Computed values

## MgMnIn4S8 (space group R3m)
HSE06 results
computed direct gap Eg^dir: 1.09 eV

## Ca2FeTaO6 (space group P21/m)
r2SCAN+U results
hull distance: 16 meV/atom
crystallographic density Dx: 5.84 g/cc
DFT+SOC formation energy: -3.004 eV per atom

## Zr2CoRh (space group Pmn21)
r2SCAN results
largest on-site spin moment (sphere-integrated): 0.99 Bohr magnetons
average spin splitting in the highest 1 eV of occupied states: 0.051 eV
average spin splitting in the lowest 1 eV of unoccupied states: 0.048 eV
ΔE (lowest non-altermagnetic order minus lowest altermagnetic order): 2.0 meV per magnetic atom

## OI-hafnia, erbium-for-hafnium substitution (Er_Hf)
r2SCAN with HSE06 band edges results
ZPL (e⁻ capture at q = 0): 5.11 eV
relaxation energy for electron capture in charge state 0: 1.13 eV
mean phonon energy of the q → q − 1 electron-capture transition with q = 0: 51 meV
lower bound on the Huang–Rhys factor S for electron capture in charge state 0: 22.2
classical barrier for nonradiative electron capture in the 0 charge state: 3.50 eV
emission peak energy for radiative electron capture in charge state 0: 3.98 eV

## Co2Al3 (space group I4/mmm)
PBEsol+DMFT results
maximum long-time d-shell magnetic moment in the paramagnetic phase: 0.298 Bohr magnetons
maximum equal-time d-shell moment: 1.333 Bohr magnetons
mass enhancement m*/m: 1.607

## Li2LaNpO2Se2 (space group P4mm)
r2SCAN results
ab-plane hole mass: 25 m0
c-axis hole effective mass: 19 m0

## Ti7WN8 (space group Fm-3m)
r2SCAN results
crystallographic density Dx: 6.86 g/cc
cohesive energy: 6.65 eV per atom
density of states at the Fermi energy: 0.41 per eV per atom

## vanadium(III) sulfide (V2S3) (space group P-1)
HSE06 results
computed direct gap Eg^dir: 0.32 eV

## ZnBeS2 (space group Pmn21), holes
HSE06 with spin–orbit coupling results
300 K Seebeck coefficient when doped to 1e+18 carriers per cubic centimeter: 542 μV/K
300 K Seebeck coefficient when doped to 1e+19 carriers per cubic centimeter: 344 μV/K
300 K Seebeck coefficient when doped to 1e+20 carriers per cubic centimeter: 150 μV/K
300 K Seebeck coefficient when doped to 1e+21 carriers per cubic centimeter: 41 μV/K

## ScFe3C (space group Pm-3m)
r2SCAN results
zz component of the C electric-field-gradient tensor in its principal axis system: 0.12 ×10²¹ V/m²
electric field gradient asymmetry η at the carbon nucleus: 0.00

## RbLaSnBr6 (space group P312), +2% biaxial strain in the (11-20) plane
PBEsol results
computed E_gap: 3.12 eV

## CaPtAl (space group Pnma), dilute limit of Sc doping
r2SCAN results
remark: it replaces Ca; with a chemical potential of -0.67 eV for the replaced atom
solution enthalpy referenced to the pure solute element: -0.98 eV

## Na2CeTiCl8 (space group P2/m)
r2SCAN+U+rVV10 results
Ce 5d orbital occupancy per atom: 1.5
Ce 4f orbital occupancy per atom: 1.2
centroid of the occupied Ce 4f PDOS (E_VBM = 0): -0.35 eV
Ti 3d orbital occupancy per atom: 2.4
centroid of the occupied Ti 3d PDOS (E_VBM = 0): -3.48 eV
Cl 3p orbital occupancy per atom: 5.5

## HfCuSi2(102) surface (space group P4/nmm), terminated by CuSi over Hf
r2SCAN results
work function φ: 4.50 eV

## LiSr3TcO6 (space group R-3c)
r2SCAN results
ΔE to next VB (same spin): 0.03 eV

## PrRh2Ge2 (space group I4/mmm), (101) surface, ending in half a plane of Pr over Rh
r2SCAN results
scalar surface stress ½ Tr f (positive if tensile): 0.4 N/m